First-principles data

When AlGa3In2N6 (space group Cm) is calculated with PBEsol+D3(BJ), the unit-cell volume (Z = 2) is 298.8 Å³ and the volume per atom is 12.45 Å³.

We ran DFT-r2SCAN on phenakite (beryllium silicate) and found that its conventional cell volume (hexagonal axes) is 1109 Å³ and its number of atoms in the cell is 126.

We ran rVV10 on PdPt2Se3Te3 (space group P31m) and found that its unit cell volume is 214.0 Å³, its number of atoms in the cell is 9 and its volume per atom is 23.78 Å³.

When AcGaN (space group C2/m) is calculated with r²SCAN+rVV10, the volume of the unit cell is 249.4 Å³ and the number of atoms in the cell is 12.

When Ba2BiPbS6 (space group P4/mmm) is calculated with DFT-PBEsol, the volume of the conventional unit cell (Z = 1) is 276.0 Å³ and the volume per atom is 27.60 Å³.

We ran r²SCAN+rVV10 on Ti3ZrO (space group Pm-3m) and found that its unit cell volume (Z = 1) is 75.81 Å³.

When cubic magnesium metasilicate perovskite is calculated with MACE-MPA-0 (machine-learned potential), the unit-cell volume is 44.02 Å³, the number of formula units Z is 1 and the volume per atom is 8.805 Å³.

When ordered Sr0.5Ca1.5Au3Ag (space group F222) is calculated with PET-OMat-S (machine-learned potential), the unit cell volume is 1156 Å³, the number of atoms in the cell is 48 and the volume per atom is 24.08 Å³.

We ran DFT-PBE on O4RuTi (space group Cmmm) and found that its unit cell volume (Z = 2) is 129.5 Å³.

We ran DFT-PBE on CoGa3Ho3 (space group Pnma) and found that its unit cell volume is 581.3 Å³, its number of atoms in the cell is 28 and its volume per atom is 20.76 Å³.

We ran DFT-r2SCAN on CdMg2Ti (space group P4/mmm) and found that its cell volume (Z = 1) is 78.26 Å³ and its volume per atom is 19.56 Å³.

We ran r²SCAN+rVV10 on BrH2Y (space group R-3m) and found that its unit cell volume (hexagonal axes, Z = 6) is 374.2 Å³.